DFT results

With r²SCAN, we obtain for tetragonal Sn2CdS3 in I4/mmm a unit-cell volume (Z = 2) of 285.2 Å³. Calculations on Ga3NAsSb in Imm2 with SevenNet-0 (machine-learned potential) yield a unit cell volume (Z = 2) of 251.4 Å³ and a volume per atom of 20.95 Å³. Calculations on tetragonal ZnGa2SnAs4 in I-42m with vdW-DF3-opt1 yield a volume of the unit cell of 379.4 Å³ and a number of atoms in the cell of 16. With r²SCAN, we obtain for orthorhombic ScFe6Co6 in Immm a unit-cell volume (26 atoms) of 319.3 Å³ and a volume per atom of 12.28 Å³.